DFT results

[WC] SrLaAgSn (space group No. 216): unit-cell volume (16 atoms) = 463.9 Å³, volume per atom = 28.99 Å³
[PBE] Li5CdAg6Sn4 (space group Fmm2): unit-cell volume (Z = 4) = 1210 Å³, volume per atom = 18.90 Å³